DFT results

Mg2Mo3O8 in P63mc, Mo on Mg's site, site 2b at 1/3 2/3 0.39 / r2SCAN with HSE06 band edges (remark: further charges may be stable) / zero-phonon line (ZPL) for electron capture at q = +2 1.20 eV / structural relaxation energy after a defect of charge +2 captures an electron 0.33 eV / average phonon energy for electron capture in charge state +2 57 meV / lower bound to the Huang-Rhys S factor for electron capture at a centre in charge state +2 5.8 / classical NMP barrier (e⁻ capture, initial charge state +2) 0.57 eV / luminescence peak if a centre of charge +2 captures an electron radiatively 0.87 eV